[r2SCAN+rVV10] AgAlTe2(110) with a ZrGe2(001) overlayer, coincidence cell 3: minimum distance across the interface d_min = 2.52 Å, interfacial dipole shift = -0.455 eV
[r2SCAN+rVV10] YF3(010) with a PtSb(10-11) overlayer: minimum distance across the interface d_min = 2.52 Å, interfacial dipole shift = 0.331 eV
[r2SCAN+rVV10] VS4(11-1) with a Mo2N(101) overlayer: minimum distance across the interface d_min = 2.35 Å
[r2SCAN+rVV10] Ag2ZnSiO4(010) with a Pt(100) overlayer: minimum distance across the interface d_min = 2.05 Å, interfacial dipole shift = 0.326 eV
[r2SCAN+rVV10] trigonal SiO2(10-10) with an AlInN2(010) [wurtzite (10-10)] overlayer: minimum distance across the interface d_min = 1.76 Å
[r2SCAN+rVV10] PbPo(100) with an In(001) overlayer: minimum distance across the interface d_min = 3.35 Å, interfacial dipole shift = 0.0909 eV
[r2SCAN+rVV10] SrZn2P2(0001) with a Sc5Ge3(0001) overlayer: minimum distance across the interface d_min = 2.47 Å, interfacial dipole shift = -1.81 eV
[r2SCAN+rVV10] ScAl3N4(010) [wurtzite (11-20)] with a trigonal GeO2(10-10) overlayer: minimum distance across the interface d_min = 1.81 Å, interfacial dipole shift = 2.16 eV
[r2SCAN+rVV10] hexagonal BN(0001) with a fcc Co(111) overlayer: minimum distance across the interface d_min = 2.16 Å, interfacial dipole shift = 1.70 eV
[r2SCAN+rVV10] Cm ScAl3N4(010) [wurtzite (11-20)] on Fd-3m Si(111): minimum distance across the interface d_min = 1.78 Å, interfacial dipole shift = -1.86 eV
[r2SCAN+rVV10] Li2O(111) with an Al(111) overlayer: minimum distance across the interface d_min = 1.89 Å, interfacial dipole shift = 3.31 eV
[r2SCAN+rVV10] Sc2O2S(0001) with a SiC2N4(111) overlayer: minimum distance across the interface d_min = 1.64 Å